Computed values

- +0.7%-strained Ge(111) with a mixed 2:1 Cl/As termination: VASP (PBE) (remark: counted from the hydrogen-terminated face) additional surface stress 0.757 N/m